Calculated properties

crystal  symmetry  system  method  remark  result  experimental value
trigonal In<sub>7</sub>Ga<sub>2</sub>  P-31m, trigonal  -  r2SCAN  -  interband ε2 (3 eV) 6.4; interband ε2 (5 eV) 1.1  -
monoclinic Ca<sub>4</sub>CuAu  C2/c, monoclinic  -  r2SCAN  -  colour CIELAB (L*) 86; colour CIELAB (a*) -2; colour CIELAB (b*) 7; colour CIELAB (C*) 7  -
orthorhombic Lu<sub>2</sub>CoB<sub>6</sub>  Pbam, orthorhombic  -  r2SCAN  -  colour CIELAB (L*) 73; colour CIELAB (a*) -1; colour CIELAB (b*) 2; colour CIELAB (C*) 2  -
monoclinic YScAl<sub>2</sub>N<sub>4</sub>  C2/m, monoclinic  -  PBEsol  without LO-TO splitting  highest zone-center phonon frequency 666 cm-1  -
tetragonal SrCa<sub>2</sub>BiN  P4/mmm, tetragonal  O<sub>Bi</sub>  r2SCAN+rVV10 with HSE06 band edges  -  unpaired electrons (charge +1) 0.00; unpaired electrons (charge 0) 1  -
CaCuGe3  C2/m  -  r2SCAN  -  states at the Fermi level per eV per atom of its element (Ca 3d) 0.26; states at the Fermi level per eV per atom of its element (Cu 3d) 0.083; states at the Fermi level per eV per atom of its element (Ge 4s) 0.043; states at the Fermi level per eV per atom of its element (Ge 4p) 0.25  -
B2 CoAl  Pm-3m  -  r2SCAN  -  lattice constant a 2.822 Å  a = 2.854 Å (β)
monoclinic TiCuZn<sub>11</sub>  C2/m, monoclinic  -  r2SCAN  -  states at the Fermi level per eV per atom of its element (Ti 3d) 1.17; states at the Fermi level per eV per atom of its element (Cu 3d) 0.054; states at the Fermi level per eV per atom of its element (Zn 3d) 0.006  -
hexagonal RbPbIO<sub>6</sub>  P6<sub>3</sub>22, hexagonal  calculated at 600 K  r2SCAN  -  median speed (heat carriers along the worst direction) 1.4 km/s; median lifetime (heat carriers along the worst direction) 7.3 ps  -
orthorhombic Au<sub>6</sub>ZnAl<sub>2</sub>  Fmmm, orthorhombic  -  r2SCAN  -  absorption of a small sphere in water (400 to 700 nm) 17 μm²/μm³; absorption of a small sphere in water (700 to 1350 nm) 2.3 μm²/μm³  -
monoclinic ZnGaAlTe<sub>2</sub>Se<sub>2</sub>  C2, monoclinic  -  HSE06  -  computed least direct gap 2.26 eV; computed band gap with spin-orbit coupling 2.10 eV; computed least direct gap with spin-orbit coupling 2.10 eV  -
orthorhombic CoV<sub>3</sub>O<sub>8</sub>  Iba2, orthorhombic  -  r2SCAN+U  -  computed least direct gap 1.69 eV  -
triclinic CsSnS<sub>3</sub>  P-1, triclinic  (110) face, film thickness 14.4 Å  HSE06  -  computed band gap 3.02 eV  bulk CsSnS3 (triclinic, P-1): band gap 2.44 eV
tetragonal Sr<sub>2</sub>IrSn<sub>8</sub>  P4/mmm, tetragonal  -  r2SCAN  -  colour CIELAB (L*) 86; colour CIELAB (a*) 1; colour CIELAB (b*) 4; colour CIELAB (C*) 4  -
hexagonal K<sub>2</sub>NaBi  P6<sub>3</sub>/mmc, hexagonal  -  r2SCANh  -  computed smallest direct gap 0.684 eV  -
Sr5Bi3  P63/mcm  -  r2SCAN+rVV10  -  mean phonon frequency 85 cm-1; Debye temperature of the mean phonon frequency 163 K; widest phonon gap 0 cm-1; zero point energy 15.8 meV/atom; isochoric specific heat at 298 K 0.184 J/(g K)  -